Simulation summary

Q: What does r2SCAN+DMFT at 600 K with no U on the anions, paramagnetic give for thallium rhodium oxide (TlRhO₃) (space group Fd3̄m) (double counting: following, bands: r2scan, kelvin: 600)?
A: The paramagnet's gap by DMFT is 0.0 eV, the paramagnet's largest lasting local moment along one axis by DMFT is 0.00 μB and the largest instantaneous local moment along one axis by DMFT is 1.28 μB.

Q: What does r²SCAN give for Fr2NaScF6 (space group Fm-3m)?
A: The gap slope with pressure is -23.8 meV/GPa, the calculated gap slope with log volume is 0.92 eV, the calculated least direct gap slope with log volume is 1.02 eV and the hydrostatic bulk modulus is 38.8 GPa.

Q: What does r²SCAN give for cesium gallium oxide (CsGaO₂) (space group Pbca)?
A: The nearest neighbours (Ga–O) is 1.84 Å and the nearest neighbours (Cs–O) is 3.04 Å.

Q: What does r2SCAN+U give for barium neodymium cobalt oxide (Ba₂Nd₂Co₄O₁₁) (space group P2/m)?
A: The elastic constant (C46) is -0.7 GPa.

When CsMnBr3 (P63/mmc) is measured, the C33 is 39.3 GPa (single crystal, 298 K, ultrasonic phase comparison) and the C44 is 2.9 GPa (single crystal, 298 K, ultrasonic phase comparison).
Q: What does vdW-DF3-opt2 give for CsMnBr3 (space group P63/mmc)?
A: The elastic constant C33 is 43.8 GPa, the elastic constant C44 is 5.1 GPa and the elastic constant C66 is 11.3 GPa.

Task: estimate the r2SCAN+rVV10 result for Fr4Pb3Cl10 (space group I4/mmm).
Answer: mean Bader basin volume (Fr) 46.2 Å³, mean Bader basin volume (Pb) 22.7 Å³ and mean Bader basin volume (Cl) 35.8 Å³

Task: estimate the r²SCAN result for Y3CuGeS7 (space group P63).
Answer: distance to the next valence band 0.00 eV

Q: What does r²SCAN give for TaNi15Zn4 (space group P4/mmm)?
A: The electrons per atom (filled shells, Ta 5d) is 4.2, the band centre from the Fermi level (filled shells, Ta 5d) is -3.58 eV, the electrons per atom (filled shells, Ni 3d) is 8.9, the band centre from the Fermi level (filled shells, Ni 3d) is -1.95 eV, the electrons per atom (filled shells, Zn 3d) is 10 and the band centre from the Fermi level (filled shells, Zn 3d) is -7.24 eV.